Within r2SCAN+rVV10, a manganese-on-tungsten substitution (Mn$_{W}$) (next to 6 Mo and 2 W) in W$_5$Mo$_7$ (C2/m) (1 out of 15) is found to have a substitutional energy of 0.44 eV.

MgIrB (P$\bar{6}$m2) was studied in r2SCAN, where its N(E$_F$) equals 0.25 per eV per atom.

Within PBEsol, neutral silicon on the copper site (Si$_{Cu}$) (next to 2 Cu and 1 Si) in Ca$_3$Cu$_4$Si$_2$ (C2/m) (27-atom cell, μ$_i$ = μ$_i$(pure element)) is found to have a formation energy E$_f$ of -0.97 eV.

Ti$_6$Y$_2$N (P$\bar{3}$m1) (pressure: 4.5 GPa) was studied in r2SCAN, where its electronic density of states near the Fermi level (within about 0.2 eV) equals 0.936 states/eV per atom.

CaCu2O4 (I41/a) was studied in r2SCAN+U+rVV10, where its net magnetization equals 0.00 Bohr magnetons per atom.

Within r2SCAN+rVV10, TlMn$_2$Se$_4$ (P2/m) is found to have a density of states at the Fermi level with spin-orbit coupling of 0.39 per eV per atom.

Within r2SCAN, Zr$_2$NiAl (P2$_1$/m) is found to have a N(E$_F$) of 0.70 per eV per atom.

Within r2SCAN, Y$_2$Rh$_5$Ga$_4$ (Fmmm) is found to have a mean atoms-in-molecules (AIM) basin volume for Y of 16.3 Å^3, a mean atoms-in-molecules (AIM) basin volume for Rh of 20.8 Å^3 and a mean atoms-in-molecules (AIM) basin volume for Ga of 14.7 Å^3.